First-principles data

At the r²SCAN+rVV10 level, NaInGeSe4 (I222) shows a modulus of elasticity in shear of 11 GPa and an E-modulus of 27 GPa. At the r²SCAN+rVV10 level, FrGdZnPo3 (#63) shows a 6p-projected electron count per Po site in the occupied bands of 4.8 and a centroid of the occupied Po 6p PDOS (E_VBM = 0) of -1.90 eV. According to r²SCAN, LiNdGe2 (#62) has a modulus of elasticity in shear of 45.4 GPa, an E-modulus of 109 GPa, a Poisson ratio (ν) of 0.20, a ρ of 5.96 g/cm3, a bulk modulus of 58.4 GPa and an elastic anisotropy (universal index) of 0.64. According to r²SCAN+rVV10 with HSE06 band edges, Sb on Ge's site in Rb2GeS3 (C2/m) has a (+1/0) level relative to the valence band maximum of 1.64 eV, a (+1/0) level's depth below the conduction band minimum of 1.75 eV, a (0/-1) level relative to the valence band maximum of 1.90 eV and a (0/-1) level's depth below the conduction band minimum of 1.50 eV. According to r²SCAN with HSE06 band edges, a N-for-O substitution in normal spinel magnesium orthotitanate (in the growth that favours it most) has an energy of defect formation with the Fermi level at the gap centre of 2.53 eV. At the r²SCAN level, CaRu2Zn2C (#123) shows a ρλ figure of merit along the worst transport axis of 20.1 ×10⁻¹⁶ Ω m². According to r²SCAN, Ti2MnRu (#225) has an unscreened free-electron (Drude) plasma energy of 5.16 eV, a lowest volume plasmon energy Ep of 10.37 eV, an αs (opaque sample) of 42 %, a visible transmittance T_vis at a film thickness of 10 nm of 19 % and an avg. Im ε_inter for λ from 800 to 2500 nm of 32. At the PBEsol level, RbNaCdS2 (#119) (remark: without LO-TO splitting) shows an ω_max(Γ) of 290 cm^-1.